Calculated properties

When monoclinic Co<sub>2</sub>La<sub>4</sub>Mg<sub>5</sub> in P2/m is calculated with DFT (r2SCAN), the unscreened plasma energy of free electrons is 3.00 eV, the least unscreened plasma energy over polarisations is 2.64 eV, the lowest plasmon is 11.14 eV, the plasmonic quality −ε1/ε2 at 633 nm is 0.53, the sunlight absorbed by an opaque piece is 35 % and the daylight through a 10 nm film is 30 %.

We ran DFT (r2SCAN) on orthorhombic GeLa<sub>2</sub>S<sub>5</sub> in Pbam and found that its colour CIELAB (L*) is 59, its colour CIELAB (a*) is 2, its colour CIELAB (b*) is -2 and its colour CIELAB (C*) is 3.

When monoclinic C<sub>13</sub>H<sub>21</sub>NO<sub>2</sub>S<sub>2</sub> in P2<sub>1</sub> is calculated with r²SCAN+rVV10, the distance to the next valence band is 0.00 eV.

When orthorhombic Bi<sub>2</sub>Se<sub>3</sub> in Pnma is calculated with r²SCAN+rVV10 and r²SCAN, the hole Frohlich coupling is 1.20, the hole polaron binding is 21 meV, the hole polaron mass is 0.81 m_e and the mean longitudinal polar phonon is 18 meV.

We ran r²SCAN+rVV10 on monoclinic Cl<sub>6</sub>Tl<sub>3</sub>Y in C2 and found that its energy above hull is 76 meV/atom, its cohesive energy is 3.70 eV/atom, its density is 4.37 g/cm³ and its formation energy with spin-orbit coupling is -1.722 eV/atom.

When rhombohedral Cr<sub>3</sub>Mg<sub>2</sub>S<sub>8</sub>Sb in R-3m is calculated with DFT (r2SCAN), the density is 3.44 g/cm³, the energy above competing phases is 62 meV/atom and the cohesive energy is 3.91 eV/atom.

We ran DFT (r2SCAN) on a neutral Si vacancy (V<sub>Si</sub>) in B2 CoSi (at the Si-rich extreme) and found that its unrelaxed formation energy is -0.62 eV and its change of net moment is -0.9 μB.

When orthorhombic Sb<sub>2</sub>S<sub>3</sub> (100) grown on tetragonal SnO (001) is calculated with r²SCAN+rVV10, the work of separation is 0.246 J/m², the shortest distance across is 3.67 Å and the interface dipole is 0.196 eV.

We ran DFT (r2SCAN) on Ba2Zn2P2O in C2/m (at 300 K) and found that its lattice thermal conductivity (a) is 3.0 W/(m K), its lattice thermal conductivity (b) is 3.8 W/(m K) and its lattice thermal conductivity (c) is 2.6 W/(m K).

When rhombohedral Ba<sub>4</sub>Pd<sub>3</sub> in R-3m is calculated with DFT (r2SCAN), the absorption of a small sphere in water (400 to 700 nm) is 22 μm²/μm³ and the absorption of a small sphere in water (700 to 1350 nm) is 7.6 μm²/μm³.

We ran DFT (r2SCAN) on tetragonal CaCsF<sub>4</sub>K in I4mm and found that its nearest neighbours (Ca–F) is 2.20 Å, its nearest neighbours (Cs–F) is 2.75 Å and its nearest neighbours (K–F) is 2.80 Å.

When tetragonal AsLa<sub>2</sub>N in P4/nmm is calculated with hybrid DFT (HSE06), the calculated least direct gap is 0.31 eV, the calculated band gap with spin-orbit coupling is 0.23 eV and the calculated least direct gap with spin-orbit coupling is 0.23 eV.

We ran hybrid DFT (HSE06) on orthorhombic OS<sub>3</sub>Sc<sub>2</sub>Sr in Cmc2<sub>1</sub> ((001) in-plane biaxial strain of +2.25%) and found that its calculated band gap is 2.2 eV.

When monoclinic Cl<sub>8</sub>KNpTl<sub>2</sub> in P2/m is calculated with r²SCAN+rVV10, the electrons per atom (filled shells, K 3p) is 6.0, the band centre from the Fermi level (filled shells, K 3p) is -12.20 eV, the electrons per atom (filled shells, Tl 6s) is 1.8, the band centre from the Fermi level (filled shells, Tl 6s) is -3.49 eV, the electrons per atom (filled shells, Tl 6p) is 0.9 and the electrons per atom (filled shells, Np 6d) is 2.1.

When monoclinic ordered Sr<sub>0.2</sub>Ca<sub>0.8</sub>S in C2/m is calculated with DFT (r2SCAN), the field gradient Vzz (Sr) is 0.96 ×10²¹ V/m², the field gradient's asymmetry (Sr) is 0.42, the quadrupole coupling size (Sr) is 7.08 MHz and the highest NQR line (Sr) is 1.16 MHz.

We ran r²SCAN with HSE06 band edges on O incorporated on the P sublattice (O<sub>P</sub>) in 2-MnP<sub>4</sub> in P-1 (2i site at (0.3, 0.65, 0.42), under the growth conditions most favorable for the defect) (remark: further charges may be stable) and found that its formation energy with Fermi level in mid gap is 2.77 eV.

When a 2D slab of GeNi<sub>3</sub>Te<sub>2</sub> (parallel-stacked bilayer, Te on top of Te) is calculated with HSE06+D3(BJ), the density of states within about 0.2 eV of the Fermi level is 0.365 states/eV per atom.

When rhombohedral Ag<sub>2</sub>Br<sub>6</sub>Te in R-3 is calculated with r²SCAN+rVV10, the energy of formation is -0.4 eV per atom.

We ran DFT (r2SCAN) on orthorhombic Te<sub>3</sub>Y<sub>4</sub>Zn in Cmmm and found that its electron phonon coupling lambda is 0.19, its three lowest branches share of lambda is 21 %, its superconducting temperature is 0.00 K, its superconducting temperature anisotropic is 0.00 K, its Sommerfeld coefficient with phonon enhancement is 7.1 mJ/(K² mol of formula units) and its states of both spins at Fermi level is 0.32 per eV per atom.

We ran r²SCAN+U on tetragonal MgMn<sub>2</sub>O<sub>4</sub> in I4<sub>1</sub>/a and found that its mean Bader charge (Mg) is 1.75 e, its mean Bader charge (Mn) is 1.82 e and its mean Bader charge (O) is -1.35 e.

When Be vacancy in MgBeSn2As4 in I-4 (in the growth that favours it most) is calculated with r²SCAN+rVV10 with HSE06 band edges, the formation energy with Fermi level at valence band top (charge +1) is 1.24 eV, the formation energy with Fermi level at valence band top (charge 0) is 1.62 eV, the formation energy with Fermi level at valence band top (charge -1) is 2.23 eV and the formation energy with Fermi level at valence band top (charge -2) is 2.58 eV.

When tetragonal AgBeCl<sub>4</sub>Cu in I-4 is calculated with hybrid DFT (HSE06), the calculated band gap is 3.8 eV.

We ran DFT (r2SCAN) on fcc Th (spin-unpolarized) and found that its bulk modulus is 56 GPa. Measurements on Th (cubic, Fm-3m) find a bulk modulus of 57.7 GPa (single crystal, 293 K, from single-crystal elastic constants).

When Cr incorporated on the Ti sublattice (Cr<sub>Ti</sub>) in O<sub>2</sub>Ti-II in Pbcn is calculated with r²SCAN with HSE06 band edges, the transition level above valence band (+2/+1) is 1.43 eV, the transition level below conduction band (+2/+1) is 2.76 eV, the transition level above valence band (+1/0) is 1.57 eV, the transition level below conduction band (+1/0) is 2.62 eV, the transition level above valence band (0/-1) is 1.90 eV and the transition level below conduction band (0/-1) is 2.29 eV.

When a (001)-oriented tetragonal Ba<sub>2</sub>CuO<sub>7</sub>Si<sub>2</sub> surface in P-42<sub>1</sub>m (top layer 2 Ba, then 2 O) is calculated with DFT (r2SCAN), the surface energy is 0.9 J/m².

We ran r²SCAN+rVV10 on Pm-3m TbHg(100) on P63mc ZnO(10-10), fit 2 and found that its shortest distance across is 2.17 Å and its interface dipole is -0.997 eV.

We ran Eliashberg theory (on r²SCAN's linear response, with PBEsol's spin-orbit correction) on TaV2C in Cmcm and found that its Sommerfeld coefficient γ in r2SCAN, with any correction for spin-orbit coupling is 4.14 mJ/(mol K²), its superconducting temperature by anisotropic Eliashberg theory in r2SCAN, with any correction for spin-orbit coupling is 0.0 K, its electron-phonon coupling λ is 0.22, its superconducting temperature by isotropic Eliashberg theory is 0.0 K, its product of λ and the phonons' mean square energy in r2SCAN, with any correction for spin-orbit coupling is 289 meV² and its logarithmic mean energy of the phonons that couple in r2SCAN, with any correction for spin-orbit coupling is 29.0 meV.

We ran DFT (r2SCAN) on a (10-11)-oriented hexagonal Al<sub>2</sub>MnSi surface in P6<sub>3</sub>/mmc (top layer Al, then AlSi) and found that its moment within spheres of topmost atoms (Mn) is 3.03 μB.

We ran DFT (r2SCAN) on tetragonal FeMgSc<sub>2</sub> in P4/mmm and found that its field gradient Vzz (Sc) is 1.21 ×10²¹ V/m², its field gradient's asymmetry (Sc) is 0.00, its quadrupole coupling size (Sc) is 6.46 MHz, its highest NQR line (Sc) is 1.38 MHz, its field gradient Vzz (Mg) is -0.46 ×10²¹ V/m² and its field gradient's asymmetry (Mg) is 0.00.

We ran hybrid DFT (HSE06) on a (100)-oriented orthorhombic CaInMg surface in Pnma (d<sub>slab</sub> = 7.7 Å) and found that its density of states within about 0.2 eV of the Fermi level is 0.471 states/eV per atom.

We ran r²SCAN with HSE06 band edges on a S vacancy (V<sub>S</sub>) in tetragonal In<sub>2</sub>S<sub>3</sub> in I4<sub>1</sub>/amd (16h site at (0, 0.01, 0.75), under the most favorable growth conditions for the defect) and found that its formation energy with Fermi level at valence band top (charge +2) is -2.00 eV and its formation energy with Fermi level at valence band top (charge 0) is 1.02 eV.

When a (001)-cut slab of Ga<sub>4</sub>Ir<sub>2</sub>Sc<sub>3</sub> (around 14 Å in thickness, indices relative to the ordered structure's axes) is calculated with hybrid DFT (HSE06), the work function is 4.2 eV.